First-principles data

K3BaAc2O6 (C2/m); r2SCAN; Ac–O nearest-neighbor distance 2.45 Å; Ba–O nearest-neighbor distance 2.66 Å; K–O nearest-neighbor distance 2.76 Å
PtSnO4 (C2/m); r2SCAN+rVV10; average volume per atom 12.0 Å³ per atom
YIr3B4 (P63/m); r2SCAN; average volume per atom 11.3 Å³ per atom
ZrRh2Zn (P4/mmm); r2SCAN; real part of the dielectric constant at a wavelength of 633 nm 11; imaginary permittivity ε″ at 633 nm 27
BaTiO3(11-20) [R3m]/Sr2SnS4(010) [Ama2]; r2SCAN+rVV10; work of separation 0.99 J/m2; minimum interfacial distance 2.45 Å; interface dipole (ID) -0.29 eV
SrLaPTe (R3m); DSH; theoretical electronic band gap 1.60 eV
hexagonal palladium silicide; r2SCAN; compression modulus 192 GPa
C29H28O4 (I-4); r2SCAN+rVV10; hole effective mass along the c axis 5.0 m₀
C10H8I2N2O2Pb (C2/c); r2SCAN+rVV10; compression modulus 13 GPa
LiMgHgSb (F-43m); PBEsol; theoretical electronic band gap 0.22 eV
NiCo3As3S5 (R3); r2SCAN+SOC; m_orb(Ni) for M ∥ c 0.023 μ_B; m_orb(Co) for M ∥ c 0.022 μ_B
AgMoO2(PO4) (P21/c), chromium substitutional on molybdenum, 4e site at (0.14, 0.1, 0.89), most favorable growth conditions for the defect; r2SCAN with HSE06 band edges (remark: further charges may be stable); defect formation energy with E_F halfway between the VBM and CBM 1.91 eV
Au2AgSn2 (P3m1); PET-OMat-S (machine-learned potential); minimum optical phonon frequency ω_min at the Γ point (imaginary modes negative) 27.56 cm⁻¹
K2NiF4-type Rb2MgF4 (I4/mmm), +1% uniaxial strain along [100]; HSE06; minimum optical phonon frequency ω_min at the Γ point (imaginary modes negative) 79.30 cm⁻¹
Sc3IrO (Cmcm), (130) surface, terminated by Ir over Sc; r2SCAN; mean in-plane tensile surface stress 2.0 N/m
MoTlO4 (Cmmm); RPA@r2SCAN; formation energy from the elements -1.37 eV atom⁻¹